| compound | space group | functional | result |
|---|---|---|---|
| monoclinic LiLaSnP2 | C2/m | DFT (r2SCAN) | magnetic moment 0.00 μB per formula unit |
| tetragonal Ta3WNi4 | P4/mmm | DFT (r2SCAN) | net moment 0.00 μB/formula unit |
| FrFeVF6 | Imma | r2SCAN+U | total magnetic moment 0.00 μB per formula unit |
| Pd8CuSb2 | Immm | DFT (r2SCAN) | total spin moment 0.00 μB/formula unit |
| CaNb2O6 | Pm-3 | r2SCAN+rVV10 | magnetic moment 0.00 μB per formula unit |
| B2 cobalt monoaluminide | - | DFT (PBEsol) | total spin moment per formula unit 0.00 μB |
| Ti2TaN3 | P63/mmc | DFT (r2SCAN) | magnetic moment 0.00 μB per formula unit |
| orthorhombic ZrTi3N4 | Cmmm | DFT (PBEsol) | magnetic moment 0.00 μB per formula unit |